At the r2SCANh level, AgZn7Al7GeP8S8 (space group R3m) shows a conventional cell volume (hexagonal axes, 96 atoms) of 1937 Å³. According to PBE+D3(BJ), trigonal Hf$_3$S$_4$Se$_4$Ti (space group P3m1) has a unit cell volume (12 atoms) of 265.7 Å³. At the r2SCAN+rVV10 level, orthorhombic GeSe$_4$Ta (space group Pnnm) shows a cell volume V of 627.1 Å³, a number of atoms in the cell of 24 and a volume per atom of 26.13 Å³. At the r2SCAN+rVV10 level, cubic AlGa$_3$P$_4$ (space group P$\bar{4}$3m) shows a unit cell volume of 161.4 Å³, a number of formula units Z of 1 and a volume per atom of 20.17 Å³. According to r2SCAN+rVV10, hexagonal AgBaSi (space group P$\bar{6}$m2) has a cell volume (Z = 1) of 82.80 Å³ and a volume per atom of 27.60 Å³. According to DFT (PBEsol), orthorhombic ordered In$_{0.75}$Ga$_{0.25}$Se (space group Cmcm) has a cell volume of 826.4 Å³ and a number of atoms in the cell of 32. At the r2SCAN+SOC level, monoclinic ordered ZrSi$_{1.25}$Ge$_{0.75}$ (space group Cm) shows a volume of the unit cell of 415.5 Å³, a number of atoms in the cell of 24 and a volume per atom of 17.31 Å³. At the DFT (PBEsol) level, triclinic PtSe$_6$Sr (space group P$\bar{1}$) shows a cell volume V (Z = 1) of 239.8 Å³. At the PET-OMat-S (machine-learned potential) level, orthorhombic CsNbO$_6$W (space group Imma) shows a unit cell volume (36 atoms) of 590.2 Å³ and a volume per atom of 16.39 Å³. At the DFT (PBEsol) level, monoclinic Au$_2$Ca$_4$PSb (space group P2/m) shows a unit cell volume of 187.9 Å³, a number of atoms in the cell of 8 and a volume per atom of 23.49 Å³. According to PET-MAD-S 1.6 (machine-learned potential), tetragonal AgCuSn (space group I4/mmm) has a conventional cell volume (Z = 4) of 221.0 Å³. At the HSEsol level, Ba2LuO3F (space group P4/nmm) shows a volume of the conventional unit cell of 244.6 Å³ and a number of formula units Z of 2. According to DFT (LDA), hexagonal tantalum diphosphide (TaP$_2$) (space group P6/mmm) has a unit-cell volume of 42.55 Å³ and a number of formula units Z of 1. According to PET-MAD-S 1.6 (machine-learned potential), kesterite Ag$_2$S$_4$SiZn has a volume of the conventional unit cell of 332.8 Å³ and a number of formula units Z of 2. At the DFT (r2SCAN) level, orthorhombic FFe$_2$O$_5$PrSr (space group Imm2) shows a volume of the conventional unit cell (Z = 2) of 243.2 Å³. At the DFT (PBEsol) level, trigonal BaHMgP (space group P3m1) shows a cell volume V (4 atoms) of 81.27 Å³. At the PET-OMat-S (machine-learned potential) level, cubic titanium (Ti) (space group Fm$\bar{3}$m) shows a cell volume V (4 atoms) of 68.92 Å³. According to hybrid DFT (HSE06), tetragonal C$_2$V$_3$ (space group P4/mbm) has a conventional cell volume of 90.13 Å³ and a number of formula units Z of 2. At the PET-MAD-S 1.6 (machine-learned potential) level, Ag4Tl4S6TeSe (space group P1) shows a cell volume of 432.0 Å³ and a number of formula units Z of 1. According to r2SCAN+rVV10, rhombohedral sodium bismuth sulfide (NaBiS$_2$) (space group R$\bar{3}$m) has a cell volume V (hexagonal axes, 12 atoms) of 280.7 Å³ and a volume per atom of 23.39 Å³. According to DFT (r2SCAN), triclinic AsO$_7$P$_2$ (space group P1) has a conventional cell volume of 250.4 Å³, a number of formula units Z of 2 and a volume per atom of 12.52 Å³. At the r2SCAN+rVV10 level, tetragonal Ga$_3$GeK (space group I4mm) shows a volume of the unit cell (Z = 2) of 213.0 Å³. According to hybrid DFT (HSE06), alpha-Rb2Te (space group Pnma) has a unit cell volume of 563.8 Å³, a number of formula units Z of 4 and a volume per atom of 46.99 Å³. At the DFT (r2SCAN) level, monoclinic AlBa$_2$GdO$_5$ (space group P2$_1$/m) shows a unit cell volume of 293.4 Å³ and a number of atoms in the cell of 18.